## Ba$_{2}$LaAs$_{2}$I in #164, (0001) facet
r²SCAN results
γ$_{surf}$: 0.35 J/m²

## Ta$_{3}$Be$_{2}$ in #127, (2 1 0) facet
r²SCAN results
γ$_{surf}$: 2.99 J/m²